Calculated properties

orthorhombic CaIrPt (Imma, no. 74) by r2SCAN → net spin moment (with spin-orbit coupling) 0.00 μB per formula unit
Rb5N2I4 (P2/m) by r2SCAN+rVV10 → net spin moment (with spin-orbit coupling) 1.00 μB per formula unit
La5Rh2Sb (I4/mcm) by r2SCAN → net spin moment (with spin-orbit coupling) 0.66 μB per formula unit
L12 Mn3Sb (Pm-3m) by r2SCAN → net spin moment (with spin-orbit coupling) 3.18 μB per formula unit
monoclinic Ba8Ag2AuN (P2/m, no. 10) by r2SCAN → net spin moment (with spin-orbit coupling) 0.62 μB per formula unit
rhombohedral Rb2MgNp3O12 (R-3m, no. 166) by r2SCAN → net spin moment (with spin-orbit coupling) 0.95 μB per formula unit
triclinic Tl2PbPu3O12 (P-1, no. 2) by r2SCAN+U → net spin moment (with spin-orbit coupling) 1.87 μB per formula unit
antifluorite K2IrCl6 by r2SCAN+rVV10 → net spin moment (with spin-orbit coupling) 0.57 μB per formula unit